First-principles data

crystal & symmetry & case & functional & result \\
\hline
ZrO5 & Cmcm & - & r2SCAN+D3(BJ) & N(E) within ~0.4 eV of EF 0.761 states/eV per atom \\
TiSi2 & P3212 & - & DFT-LDA & N(E) within ~0.4 eV of EF 0.420 states/eV per atom \\
V₁₅Al & No. 221 & neutral vacant vanadium site (site 2 of 4), supercell of 32 atoms & HSE & N(E) within ~0.4 eV of EF 0.920 states/eV per atom \\
MgScNi & P31m & - & r2SCAN+rVV10 & N(E) within ~0.4 eV of EF 0.782 states/eV per atom \\
Mn₂CoGa & No. 216 & substitutional germanium on the gallium site, 1 out of 8 & r²SCAN & N(E) within ~0.4 eV of EF 0.358 states/eV per atom; near-EF spin polarization 17.78 %; total spin moment per cell 65 μ_B; highest spin magnetic moment among all atomic sites 3.611 μ_B \\
La₉Ru₄In₅ & No. 139 & substitutional magnesium on the indium site (8-fold site), 1 out of 10 & HSE & N(E) within ~0.4 eV of EF 0.561 states/eV per atom \\
SrCo₄O₈ & No. 166 & neutral vacant cobalt site (site 2 of 2), supercell of 26 atoms & r²SCAN & N(E) within ~0.4 eV of EF 0.449 states/eV per atom; near-EF spin polarization -83.92 %; total spin moment per cell 7 μ_B; highest spin magnetic moment among all atomic sites 0.658 μ_B \\
RuPt & C2/m & - & BEEF-vdW & N(E) within ~0.4 eV of EF 1.030 states/eV per atom \\
Zr₂Co₃Si₄ & No. 14 & - & GGA-PBEsol & N(E) within ~0.4 eV of EF 0.557 states/eV per atom \\
FePd₂Se₂ & No. 72 & - & HSE & N(E) within ~0.4 eV of EF 0.329 states/eV per atom; near-EF spin polarization 19.20 %; highest spin magnetic moment among all atomic sites 2.845 μ_B \\
Ti₃Ru₃Ir₂PtSn₃ & No. 44 & - & GGA-PBEsol & N(E) within ~0.4 eV of EF 0.376 states/eV per atom; Hill-averaged shear modulus GH 92.48 GPa; Young's modulus (Voigt–Reuss–Hill average) 243.8 GPa; Γ-point frequency of the computational cell's topmost phonon branch 252.3 cm-1; enthalpy of mixing ΔH_mix from the I-4m2 end members TiRuIrSn and TiRuPtSn -1.614 meV/atom; VRH Poisson's ratio 0.318 \\
MnGaGe & No. 139 & neutral vacant germanium site, supercell of 30 atoms & r²SCAN & N(E) within ~0.4 eV of EF 0.485 states/eV per atom; near-EF spin polarization -23.95 %; total spin moment per cell 31.45 μ_B; highest spin magnetic moment among all atomic sites 3.401 μ_B \\